First-principles data

Crystal  Space group  Theory  Remark  Result
titanium tritelluride  P21/m  r²SCAN+D3(BJ)  -  conventional cell volume 215.9 Å³; number of atoms in the cell 8; volume per atom 26.99 Å³
Sc3AlN4  R-3m  r2SCAN  -  unit-cell volume (hexagonal axes) 255.8 Å³; number of formula units Z 3; volume per atom 10.66 Å³
Al4Si2SeS  Aem2  r2SCAN  -  volume of the conventional unit cell 721.3 Å³; number of atoms in the cell 32
TaGa2Co  F222  PBEsol  doubtful: it relaxed to a cell whose proportions differ from the given one's by over 8%  unit cell volume 225.1 Å³; number of atoms in the cell 16
Co2Cu5  I4/mmm  PBEsol  -  conventional cell volume (Z = 2) 154.8 Å³
Ca2Au6Ga  P-3m1  r2SCAN  -  conventional cell volume (Z = 1) 182.9 Å³
Ca2GaAl3  R-3m  r2SCAN  -  unit cell volume (hexagonal axes) 375.3 Å³; number of atoms in the cell 18; volume per atom 20.85 Å³
CuBaH3  Pm-3m  PBEsol  -  volume of the conventional unit cell (5 atoms) 57.95 Å³
Sr2ZrRuO6  I4/m  PBEsol  -  unit cell volume 256.5 Å³; number of atoms in the cell 20
Y2Zn2TaN5  Pm  r2SCAN  -  cell volume V (Z = 8) 1061 Å³; volume per atom 13.26 Å³
NbRhPtAg  I-4m2  rMS-RPBEl  -  unit-cell volume 123.9 Å³; number of atoms in the cell 8
C14H14Cl2CdN2O  P-1  rVV10  -  unit cell volume (68 atoms) 743.8 Å³
CdI2-type hafnium(IV) sulfide  -  r²SCAN+rVV10  -  unit cell volume 67.11 Å³; number of atoms in the cell 3
RbCu4S3  P4/mmm  optB88-vdW  -  unit-cell volume 145.6 Å³; number of atoms in the cell 8; volume per atom 18.19 Å³
InAl3B2N6  Cm  rev-vdW-DF2  -  cell volume V 282.3 Å³; number of atoms in the cell 24
Sc4Zr2Si6O19N2  C2/m  r2SCAN  -  unit cell volume (Z = 2) 774.2 Å³; volume per atom 11.73 Å³